DFT (PBEsol) predicts that HgZnTe2 (mercury zinc telluride) in P63mc, #186 has a unit cell volume of 249.6 Å³ and a number of formula units Z of 2.
r2SCAN meta-GGA predicts that intermetallic FeIrGa in P-62m, #189 has a unit cell volume (Z = 3) of 126.0 Å³.
PET-OMat-S (machine-learned potential) gives Zr2Pt2GaAs (zirconium platinum gallium arsenide) in I-42d, #122 a unit cell volume of 479.7 Å³ and a number of atoms in the cell of 24.
DFT (PBEsol) predicts that ScTiN2 (scandium titanium nitride) in R-3m, #166 has a unit cell volume (hexagonal axes) of 121.0 Å³ and a number of formula units Z of 3.
BEEF-vdW predicts that BeMgZn2Te4 in P-42m has a unit cell volume of 234.9 Å³ and a number of atoms in the cell of 8.
rev-vdW-DF2 predicts that Ti2S3Se in Pm, #6 has a unit cell volume of 118.4 Å³ and a number of atoms in the cell of 6.
WC gives CuLiNaPS4 in I-4, #82 (remark: doubtful: it relaxed to a cell whose proportions differ from the given one's by over 8%) a unit cell volume of 309.2 Å³, a number of formula units Z of 2 and a volume per atom of 19.33 Å³.
PET-MAD-S 1.6 (machine-learned potential) predicts that HfTiC2 in P4/mmm has a unit cell volume of 45.72 Å³ and a number of formula units Z of 1.